{"compound": "BaMnV2O8", "space_group": "C2/m", "method": "r2SCAN+U", "electron density-of-states effective mass [m0]": 3.8, "CB effective density of states at 300 K [per cm³]": 1.8e+20, "E(next same-spin CB) − E(lowest CB) [eV]": 0.11, "exchange splitting between the conduction band minima of the two spin channels [eV]": 0.37, "hole effective mass m_h* [m0]": 2.6, "valence-band density-of-states effective mass [m0]": 4.1}
{"compound": "Ba3CaP2N6", "space_group": "P-3m1", "method": "r²SCAN", "electron density-of-states effective mass [m0]": 0.52, "CB effective density of states at 300 K [per cm³]": 9.4e+18, "energy distance from the lowest conduction band to the next [eV]": 1.62, "hole effective mass m_h* [m0]": 1.0, "valence-band density-of-states effective mass [m0]": 1.6, "valence-band effective DOS at 300 K [per cm³]": 5.1e+19}
{"compound": "BiInS3", "space_group": "P21/m", "method": "r2SCAN+rVV10", "electron density-of-states effective mass [m0]": 0.56, "CB effective density of states at 300 K [per cm³]": 1.1e+19, "energy distance from the lowest conduction band to the next [eV]": 0.16, "hole effective mass m_h* [m0]": 1.1, "valence-band density-of-states effective mass [m0]": 4.2, "valence-band effective DOS at 300 K [per cm³]": 2.2e+20}
{"compound": "Rb2Zn3(P2O7)2", "space_group": "P21", "method": "r²SCAN", "electron density-of-states effective mass [m0]": 0.52, "CB effective density of states at 300 K [per cm³]": 9.3e+18, "energy distance from the lowest conduction band to the next [eV]": 0.71, "hole effective mass m_h* [m0]": 43, "valence-band density-of-states effective mass [m0]": 13, "valence-band effective DOS at 300 K [per cm³]": 1.1e+21}